| Formula | Space group | System | Functional | Remark | Sommerfeld constant [mJ/(mol K²)] |
|---|---|---|---|---|---|
| La2PdRh | Pm | - | PBEsol+DMFT | - | 6.088 |
| Ag2NiSiTe4 | I-42m | - | PBEsol+DMFT | - | 21.904 |
| Al2Co2Ge | P-3m1 | - | PBEsol+DMFT | - | 9.010 |
| BPd2 | I4/mcm | - | PBEsol+DMFT | - | 2.673 |
| CaCo2O6 | P-31m | uniaxial [11-20] strain of +2.25%, laterally clamped | PBEsol+DMFT | - | 92.07 |
| SiTiZnZr | F222 | - | PBEsol+DMFT | - | 5.572 |
| Co2ScSn | P4/mmm | - | PBEsol+DMFT | doubtful: the result may owe much to the strain of another method's geometry | 23.068 |
| VO | R-3m | - | PBEsol+DMFT | - | 6.272 |
| Cu3Ti2 | I4/mmm | - | PBEsol+DMFT | - | 18.810 |
| Li7Ni2 | P-31m | - | PBEsol+DMFT | - | 17.766 |
| Cu2PdTi2Zn2 | R-3m | (10-11) facet, 3.6 Å thick film | PBEsol+DMFT | - | 36.785 |
| B2LaTi2 | Fmmm | - | PBEsol+DMFT | - | 13.145 |
| Ni4S | P-421c | (001) facet, 5.0 Å thick film | PBEsol+DMFT | - | 79.10 |
| Co3CuNi2 | C2/m | - | PBEsol+DMFT | - | 95.46 |
| TiAgSi2 | P4/nmm | - | PBEsol+DMFT | - | 4.324 |
| NbWPd2Si2 | P21/m | (010) surface, 3.7 Å film | PBEsol+DMFT | - | 11.772 |